First-principles data

[PBEsol+DMFT] MoAl [Cmmm]: electronic specific heat coefficient = 2.942 mJ/(mol K²)
[PBEsol+DMFT] Mo4 Ta1 Zr1 [Cmmm, #65], applied [010]–[001] shear of +3.6%: electronic specific heat coefficient = 7.986 mJ/(mol K²)
[PBEsol+DMFT] MnB4 [Immm]: electronic specific heat coefficient = 10.455 mJ/(mol K²)
[PBEsol+DMFT] Ru1 Y4 Zn3 [P4/mmm, #123]: electronic specific heat coefficient = 15.408 mJ/(mol K²)
[PBEsol+DMFT] Co1 Pd1 Rh1 V1 [Pmmm, #47]: electronic specific heat coefficient = 16.988 mJ/(mol K²)
[PBEsol+DMFT] Mn4GeS8, (001) film, about 14 Å thick (on the ordered crystal's own axes), with Te for the outermost S: electronic specific heat coefficient = 73.03 mJ/(mol K²)
[PBEsol+DMFT] Co5 Ge2 Ru1 Si1 [Amm2, #38]: electronic specific heat coefficient = 94.23 mJ/(mol K²)
[PBEsol+DMFT] TaCo5 [P-62m]: electronic specific heat coefficient = 49.422 mJ/(mol K²)